r2SCAN+rVV10 predicts that Rb2KPaI8 (P-1, No. 2) has an electrons per atom (filled shells, Rb 4p) of 6.0, a band centre from the valence band top (filled shells, Rb 4p) of -9.91 eV, an electrons per atom (filled shells, K 3p) of 6.0, a band centre from the valence band top (filled shells, K 3p) of -13.11 eV, an electrons per atom (filled shells, Pa 6d) of 2.8 and an electrons per atom (filled shells, Pa 5f) of 1.7.

PBEsol+SOC gives CrCu2 (I4/mmm, No. 139) (fixed CrAu2 cell) a density of states within about 0.4 eV of the Fermi level of 0.582 states/eV per atom, a largest spin moment on one atom of 3.508 μB and a largest orbital moment on one atom, in size of 0.023 μB.

r2SCAN predicts that BaPd6Au6 (Immm, No. 71) has a colour CIELAB (L*) of 77, a colour CIELAB (a*) of 2, a colour CIELAB (b*) of 6 and a colour CIELAB (C*) of 6.

r2SCAN gives BaNiRhAs2 (I-4m2, No. 119) an energy of formation of -0.80 eV/atom.

r2SCAN predicts that Se at infinite dilution in orthorhombic Mo2C (remark: it replaces C) has a heat of solution at saturation of 4.73 eV and a change of volume of 15.4 Å³ per solute atom.

r2SCAN predicts that AgAlF5 (Immm, No. 71) has a mean Bader charge (Ag) of 1.38 e, a mean Bader charge (Al) of 2.65 e and a mean Bader charge (F) of -0.81 e.

r2SCAN+rVV10 with HSE06 band edges predicts that a Mn atom occupying a Cu lattice site (Mn_Cu) in AgCuAl2Te4 (I-4, No. 82) has a zero phonon line (hole capture at charge 0) of 1.76 eV, a relaxation energy (hole capture at charge 0) of 0.13 eV, a mean phonon energy (hole capture at charge 0) of 24 meV and an emission peak if radiative (hole capture at charge 0) of 1.62 eV.

r2SCAN predicts that LaYO2(CN2) (P3m1) (at 300 K) has a lattice thermal conductivity within one 100 nm grain (a) of 4.7 W/(m K), a lattice thermal conductivity within one 100 nm grain (b) of 4.7 W/(m K) and a lattice thermal conductivity within one 100 nm grain (c) of 2.6 W/(m K).

LAK gives Co2AlSi2 (P-3m1, No. 164) a density of states within about 0.2 eV of the Fermi level of 0.294 states/eV per atom.

r2SCAN predicts that RbAsClF3 (P-1) has an electrons per atom (filled shells, Cl 3p) of 5.6, a band centre from the valence band top (filled shells, Cl 3p) of -0.67 eV, an electrons per atom (filled shells, F 2p) of 5.6 and a band centre from the valence band top (filled shells, F 2p) of -4.25 eV.

PBEsol gives YNi11Si (C2/m) a lattice constant a of 4.606 Å, a lattice constant b of 11.41 Å and a lattice constant c of 6.121 Å.

r2SCAN predicts that chalcopyrite CdSiAs2 (remark: of the electrons alone, at long wavelengths) has a refractive index of 3.37 and a birefringence of 0.00697.